{"compound": "Au1 Rh1 S2", "space_group": "P2/c, #13", "method": "PET-OMat-S (machine-learned potential)", "remark": "without LO-TO splitting", "ω_max(Γ) [cm-1]": 388}
{"compound": "Co4 Ge4 Zr3", "space_group": "Immm, #71", "system": "-1.6% isotropic strain within the (001) plane", "method": "PET-OMat-S (machine-learned potential)", "remark": "without LO-TO splitting", "ω_max(Γ) [cm-1]": 312}
{"compound": "F2 K1 Li1", "space_group": "R-3m, #166", "method": "r2SCAN meta-GGA", "remark": "without LO-TO splitting", "ω_max(Γ) [cm-1]": 866}
{"compound": "C8 Si7 Sn1", "space_group": "R3m, #160", "method": "GGA-PBEsol", "remark": "without LO-TO splitting", "ω_max(Γ) [cm-1]": 939}
{"compound": "C3 Si1 Ti1 V1", "space_group": "P3m1, #156", "method": "HISS", "remark": "without LO-TO splitting", "ω_max(Γ) [cm-1]": 835}
{"compound": "lithium manganese(II) phosphate", "space_group": "Cmcm, #63", "method": "r2SCAN+U", "remark": "without LO-TO splitting", "ω_max(Γ) [cm-1]": 1118}
{"compound": "VCo2Pt", "space_group": "P4/mmm", "method": "SevenNet-0 (machine-learned potential)", "remark": "without LO-TO splitting", "ω_max(Γ) [cm-1]": 203}
{"compound": "Al1 As1 Ga4 N4", "space_group": "I-4m2, #119", "system": "at p = 5 GPa", "method": "GGA-PBEsol", "remark": "without LO-TO splitting", "ω_max(Γ) [cm-1]": 676}